Simulation summary

We ran PBEsol on ZnTe [P4<sub>2</sub>/mnm] and found that its volume of the unit cell is 236.1 Å³, its number of atoms in the cell is 8 and its volume per atom is 29.52 Å³.
We ran HSE06+D3 on In4Se3S [P2/m] and found that its volume of the unit cell is 471.5 Å³, its number of atoms in the cell is 16 and its volume per atom is 29.47 Å³.
We ran HSE06 on BaSrPdGa [R3m] and found that its volume of the unit cell (hexagonal axes, 12 atoms) is 445.4 Å³ and its volume per atom is 37.12 Å³.
When Na5PS [P4/mmm] is calculated with r2SCAN, the conventional cell volume is 151.6 Å³, the number of formula units Z is 1 and the volume per atom is 21.66 Å³.
When NbMoS<sub>4</sub> [Cm] is calculated with PBE+D3(BJ), the unit-cell volume is 424.1 Å³ and the number of formula units Z is 4.
When NbVO<sub>4</sub> [Pbcn] is calculated with HSE06, the unit cell volume (Z = 4) is 256.8 Å³ and the volume per atom is 10.70 Å³.
When LaTi3VN5 [Pmmn] is calculated with r2SCAN, the unit cell volume (Z = 2) is 218.2 Å³ and the volume per atom is 10.91 Å³.
We ran r2SCAN on La<sub>8</sub>Sn<sub>5</sub>Sb [I-4] and found that its unit cell volume is 948.4 Å³, its number of formula units Z is 2 and its volume per atom is 33.87 Å³.
We ran PBE+D3(BJ) on BiSbSeTe<sub>2</sub> [R3m] and found that its unit cell volume (hexagonal axes) is 458.3 Å³ and its number of atoms in the cell is 15.
When CsSbTe2 [R3m] is calculated with HSE06, the unit-cell volume (hexagonal axes) is 472.4 Å³ and the number of atoms in the cell is 12.
When AgCu<sub>3</sub>In<sub>3</sub> [I4mm] is calculated with HSE12s (remark: doubtful: it relaxed to a cell whose proportions differ from the given one's by over 8%), the volume of the unit cell is 250.7 Å³ and the number of atoms in the cell is 14.
We ran PBEsol on Cr<sub>3</sub>Si<sub>5</sub>B [Cmcm] and found that its conventional cell volume is 391.0 Å³ and its number of atoms in the cell is 36.